Simulation summary

Compound & Symmetry & Method & Raman shift Δν̃ of the most intense peak [cm^-1] & Raman peak area percent (strongest line) & Raman efficiency dS/dΩ of the most intense line [×10⁻⁹ per cm per sr] & Combined scattering efficiency of all Raman-active modes [×10⁻⁹ per cm per sr] & Average high-frequency dielectric constant ε$_{∞}$ \\
\hline
In$_{2}$BaO$_{4}$ & P2$_{1}$/m, no. 11 & r2SCAN & 510 & 23 & 85 & 380 & 3.92 \\
InBiBa$_{2}$S$_{5}$ & Cmc2$_{1}$, no. 36 & r²SCAN+rVV10 and r²SCAN & 281 & 15 & 730 & 4800 & 6.25 \\
Y$_{2}$CBr$_{2}$ & R-3m, no. 166 & r²SCAN+rVV10 and r²SCAN & 277 & 61 & 4700 & 7800 & 6.72 \\
BeZn$_{3}$Te$_{4}$ & P-43m, no. 215 & r²SCAN+rVV10 and r²SCAN & 72 & 62 & 870 & 1400 & 7.58 \\